Formula	Space group	Theory	Result
TaPb2	Fddd	DFT-PBEsol	cell volume (Z = 16) 1132 Å³; volume per atom 23.59 Å³
BaRh2O6	P-31m	DFT (r2SCAN)	cell volume 132.6 Å³; number of atoms in the cell 9
GaIn4AsBi4	R3m	DFT (r2SCAN)	cell volume (hexagonal axes, 30 atoms) 1061 Å³; volume per atom 35.36 Å³
AgTaO3	Pm-3m	DFT-PBEsol	cell volume (5 atoms) 61.99 Å³
WMoTe4	P-3m1	rev-vdW-DF2	cell volume 305.0 Å³; number of formula units Z 2
cubic BaTiO3	Pm-3m	MACE-MPA-0 (machine-learned potential)	cell volume (5 atoms) 65.52 Å³; volume per atom 13.10 Å³
Pd3Al	I4/mcm	r2SCAN+SOC	cell volume (16 atoms) 232.8 Å³
B1 SiC	-	DFT-PBEsol	cell volume 66.47 Å³; number of atoms in the cell 8
Rb2LiUCl6	Fm-3m	r2SCAN+U	cell volume 1183 Å³; number of atoms in the cell 40; volume per atom 29.57 Å³
SrZn2As2	P-3m1	DFT (LDA)	cell volume (Z = 1) 106.1 Å³
AuB	I4/mmm	BLYP	cell volume (Z = 4) 123.8 Å³; volume per atom 15.48 Å³
CaCdOS	P63mc	PBEsol+D3(BJ)	cell volume 148.7 Å³; number of atoms in the cell 8